Al3GaAs2Sb2 [Pm] by PET-MAD-S 1.6 (machine-learned potential) → cell volume V (16 atoms) 416.8 Å³
YNiP2 [I-4m2] by LDA → cell volume V (8 atoms) 126.7 Å³
SrIn2S2Se2 [Cccm] by SG4 → cell volume V 749.3 Å³, number of atoms in the cell 28
CaCuAl4Ge2 [R-3m] by PBEsol → cell volume V (hexagonal axes) 455.1 Å³, number of formula units Z 3
CeAgAs2 [P4/nmm] by MACE-MPA-0 (machine-learned potential) → cell volume V 172.7 Å³, number of formula units Z 2, volume per atom 21.59 Å³
Tl2Y2Te3S [P3m1] by r²SCAN+rVV10 → cell volume V 254.7 Å³, number of formula units Z 1
NiRhZnIn [F-43m] by r2SCAN → cell volume V 228.2 Å³, number of atoms in the cell 16
CsRbAgBi [P21/m] by PBEsol → cell volume V (8 atoms) 320.8 Å³
La3Rh4Ge4 [Immm] by r2SCAN → cell volume V (Z = 2) 451.0 Å³
Sc2Al7 [C2/m] by PBE → cell volume V 325.8 Å³, number of formula units Z 2
ilmenite-type MgGeO3 [R-3] by PBEsol → cell volume V (hexagonal axes) 293.7 Å³, number of formula units Z 6
CdCl2-type CoCl2 [R-3m] by r²SCAN+rVV10 → cell volume V (hexagonal axes, Z = 3) 183.2 Å³, volume per atom 20.36 Å³
NaCa2GdS4 [I4/mmm] by r2SCAN → cell volume V (16 atoms) 366.1 Å³, volume per atom 22.88 Å³
As2O3 [Fdd2] by r²SCAN+rVV10 → cell volume V (Z = 16) 1274 Å³
Ba10Ta10O21N9 [Pmmm] by r2SCAN → cell volume V (Z = 1) 690.5 Å³
BiFeO3 [R3m] by r2SCAN → cell volume V (hexagonal axes, Z = 3) 193.0 Å³